Simulation summary

formula; symmetry; system; theory; remark; result
Ge1 Ru2 Si1 Y1; I4mm, tetragonal; (001) in-plane biaxial strain of +3%, no out-of-plane cell relaxation; DFT-r2SCAN; -; lowest q = 0 optical phonon frequency ν_opt (minus sign if imaginary) 110.4 cm-1
Ag3 Cl1 F5; C2/m, monoclinic; -; DFT-r2SCAN; -; net magnetic moment μ 0.00 μB/atom
Ti2Ru4Ga3; P-3m1; -; DFT-r2SCAN; -; "imaginary part of the interband dielectric function at 3 eV 31; imaginary part of the interband dielectric function at 5 eV 11"
Ag1 Ba3 In2; Cmmm, orthorhombic; -; DFT-r2SCAN; -; N(EF) 0.49 per eV per atom
Fe1 In2 Se4; I-42m, tetragonal; -; r2SCAN+rVV10; -; "elastic modulus c11 48.3 GPa; elastic modulus c12 31.7 GPa; elastic modulus c13 27.9 GPa; elastic modulus c33 50.1 GPa; elastic modulus c44 25.8 GPa; elastic modulus c66 29.5 GPa"
Ba1 Ga2 Se4; Cccm, orthorhombic; -; DFT-r2SCAN; -; "dE_g/dT at 300 K -0.48 meV/K; zero-point motion correction to the bandgap -97 meV; ΔEg at 300 K relative to the static-lattice gap -197 meV; Eg(300 K) − Eg(0 K) -100 meV; average electronic permittivity εel 5.50"
glassy Hf–Sc–O (23.6 at.% Hf, 11.6 at.% Sc and 64.7 at.% O); -; -; r2SCAN+rVV10; a learned potential made the glass; specific mass 7.84 g/cc
Ca2 Ni1 O6 V1; P2_1/m, monoclinic; -; r2SCAN+U; -; "electron occupation of the 3d subshell per nickel atom 8.0; centroid of the occupied Ni 3d PDOS (EF = 0) -3.44 eV; electron occupation of the 3d subshell per vanadium atom 2.9; centroid of the occupied V 3d PDOS (EF = 0) -4.21 eV; electron occupation of the 2p subshell per oxygen atom 5.0; centroid of the occupied O 2p PDOS (EF = 0) -2.74 eV"
rhombohedral LaCrO3; -; for T = 300 K; r2SCAN+U; -; "median phonon mean free path for heat conduction 3.7 nm; median group velocity of heat-carrying phonons 2.8 km/s; median phonon lifetime (heat-carrying modes) 1.6 ps"
SiGeS4; I-4; 1 + 1 superlattice; DFT-r2SCAN; -; ΘD (elastic) 304.6 K
Mg3ZrAg4; P4/mmm; -; DFT-HSE06; -; lowest q = 0 optical phonon frequency ν_opt (minus sign if imaginary) 51.71 cm-1
Rh2 Ta1 V1; P4/mmm, tetragonal; -; DFT-r2SCAN; -; E_f -0.49 eV/atom
P1 Sc1 Te1; Pmmn, orthorhombic; -; r2SCAN+rVV10; -; "ħω_p (intraband, unscreened) 5.14 eV; minimum unscreened ħω_p over polarizations 0.68 eV; energy of the lowest plasmon mode 17.54 eV; solar absorptance at zero transmittance 49 %; light transmittance τv of a 10 nm layer 50 %; hyperbolic bandwidth 1.54 eV"
rhombohedral SrUO4; -; free carriers (electrons); r2SCAN+SOC; The electrons are so heavy that they may hop rather than move in bands, which the calculation assumes; "thermopower S with 1e+18 carriers/cm³ at 300 K -814 μV K⁻¹; thermopower S with 1e+19 carriers/cm³ at 300 K -616 μV K⁻¹; thermopower S with 1e+20 carriers/cm³ at 300 K -418 μV K⁻¹; thermopower S with 1e+21 carriers/cm³ at 300 K -220 μV K⁻¹"
Cs2Hg3I8·H2O; Cm, monoclinic; -; r2SCAN+rVV10; -; calculated direct gap Eg,dir with spin-orbit coupling included 1.70 eV
Au1 Ca1 Si1 Zn2; I4mm, tetragonal; -; DFT-r2SCAN; -; "Fermi-level DOS projected onto Ca 3d orbitals (per eV per Ca atom) 0.32; Fermi-level DOS projected onto Au 5d orbitals (per eV per Au atom) 0.060; Fermi-level DOS projected onto Zn 3d orbitals (per eV per Zn atom) 0.008; Fermi-level DOS projected onto Si 3p orbitals (per eV per Si atom) 0.30"